Crystal  Method  Specific heat at constant volume at 298 K [J/(g K)]
wurtz-kesterite Li2CoSnS4  r2SCAN  0.548